Within r²SCAN, ScMg2CSb (P4/mmm) is found to have a theoretical band gap of 0.00 eV. tetragonal ScPdGaAl4 (P4/mmm, no. 123) was studied in LDA, where its theoretical band gap equals 0.00 eV.